Computed values

Ra3Ga5 (space group P63/mmc) | r²SCAN | crystallographic density Dx 7.14 g/cm^3 | energy relative to the most stable decomposition products 43 meV atom⁻¹ | energy of cohesion 2.72 eV/atom | density of states at the Fermi level 0.36 per eV per atom
PtTi3C (space group No. 63) | r²SCAN | crystallographic density Dx 8.25 g/cm^3 | energy relative to the most stable decomposition products 34 meV atom⁻¹ | energy of cohesion 6.37 eV/atom | density of states at the Fermi level 0.49 per eV per atom
non-crystalline Si0.75Sr0.25Ox | a learned potential | dens. 2.835 g/cm^3 | atomic number density 66.168 atoms/nm³ | average cation coordination 4.656
NbTe2 (space group No. 194) | r2SCAN+rVV10 | crystallographic density Dx 6.92 g/cm^3; vs experimental value: NbTe2 (C2/m): density 7.6 g/cm³
CaPd2O6Se (space group No. 11) | r²SCAN | crystallographic density Dx 5.08 g/cm^3 | energy relative to the most stable decomposition products 127 meV atom⁻¹ | energy of cohesion 4.18 eV/atom
Sn3PdTc2Pa3 (space group No. 189) | r²SCAN | crystallographic density Dx 11.68 g/cm^3 | energy relative to the most stable decomposition products 38 meV atom⁻¹ | energy of cohesion 5.51 eV/atom | density of states at the Fermi level 0.89 per eV per atom
amorphous Sb34Se66 | r2SCAN+rVV10 (remark: a learned potential made the glass) | dens. 5.155 g/cm^3 | per-atom formation energy -0.138 eV/atom
WC-type HfS | r²SCAN | crystallographic density Dx 10.21 g/cm^3 | energy relative to the most stable decomposition products -149 meV atom⁻¹ | energy of cohesion 6.35 eV/atom | density of states at the Fermi level 0.06 per eV per atom
orthorhombic GaFeO3 | r²SCAN | crystallographic density Dx 5.55 g/cm^3 | energy relative to the most stable decomposition products 17 meV atom⁻¹ | energy of cohesion 5.08 eV/atom; vs experimental value: density 5.53 g/cm³ (orthorhombic, single crystal, X-ray density, Ga(2-x)Fe(x)O3 with x near 1, X-ray diffraction)
CIAs (space group No. 59) | HSE06+D3 | crystallographic density Dx 3.033 g/cm^3 | mean NN distance 1.760 angstrom | lattice constant a 4.623 angstrom | unit-cell parameter b 6.776 angstrom | c-axis lattice parameter 7.474 angstrom | mean radius of the first coordination shell around the arsenic site 1.652 angstrom
Mo5Si2 (space group No. 2) | r²SCAN | crystallographic density Dx 8.73 g/cm^3 | energy relative to the most stable decomposition products 61 meV atom⁻¹ | energy of cohesion 5.64 eV/atom | density of states at the Fermi level 0.46 per eV per atom
alpha-P3N5 (space group No. 15) | r²SCAN | crystallographic density Dx 2.74 g/cm^3 | energy relative to the most stable decomposition products -158 meV atom⁻¹ | energy of cohesion 4.68 eV/atom; vs experimental value: P3N5 (phase not stated): density 2.77 g/cm³ (crystal or theoretical maximum density)
AuPd8Te2 (space group No. 12) | r²SCAN | crystallographic density Dx 11.65 g/cm^3 | energy relative to the most stable decomposition products 9 meV atom⁻¹ | energy of cohesion 3.92 eV/atom | density of states at the Fermi level 0.47 per eV per atom
non-crystalline Si–As–S (20 at.% Si, 26 at.% As and 54 at.% S) | a learned potential | dens. 2.348 g/cm^3 | atomic number density 33.348 atoms/nm³ | mean coordination number (MCN) 2.670
La5Si3O (space group No. 193) | r²SCAN | crystallographic density Dx 5.67 g/cm^3 | energy of cohesion 5.31 eV/atom | density of states at the Fermi level 0.515 per eV per atom
Mo15S19 (space group No. 176) | r²SCAN | crystallographic density Dx 4.81 g/cm^3